Simulation summary

- rhombohedral CoPdSi₄ (R3̄m): SCAN+rVV10 unit cell volume (hexagonal axes, Z = 3) 249.0 Å³
- cubic MnGe (P2₁3): r2SCAN meta-GGA unit cell volume (8 atoms) 114.5 Å³
- PdNi7Si8 (Cm): GFN1-xTB (tight binding) (remark: doubtful: it relaxed to a cell whose proportions differ from the given one's by over 8%) unit cell volume 453.8 Å³, number of formula units Z 2, volume per atom 14.18 Å³
- CoFe7 (Fm-3m): SevenNet-0 (machine-learned potential) unit cell volume (32 atoms) 370.9 Å³